GeSi6C (R3m), under an applied pressure of 10 GPa | DFT (r2SCAN) | lattice constant a 3.601 Å | lattice constant c 35.70 Å | density 3.146 g/cm³ | mean distance to the nearest neighbour 2.140 Å | shortest distance from Ge to its first shell of neighbours 2.157 Å | longest distance from Ge to its first shell of neighbours 2.334 Å
SrTiSi2O7 (Cmcm), calculated at 300 K | DFT (r2SCAN) | median free path (heat carriers) 6.1 nm | median speed (heat carriers) 3.2 km/s | median lifetime (heat carriers) 2.5 ps
dimagnesium titanate (P4122), point defect Cl_O, Wyckoff position 8d at (0.03, 0.26, 0.75) | r²SCAN with HSE06 band edges (remark: further charges may be stable) | emission width at 300 K (hole capture at charge 0) 0.69 eV
HfZr2Ni3PdAs4 (Pm) | HSE06 + spin-orbit coupling | undoped conductivity over relaxation time (third, 300 K) 16 ×10¹⁸ per Ω m s | undoped conductivity over relaxation time (third, 600 K) 17 ×10¹⁸ per Ω m s | undoped conductivity over relaxation time (third, 900 K) 18 ×10¹⁸ per Ω m s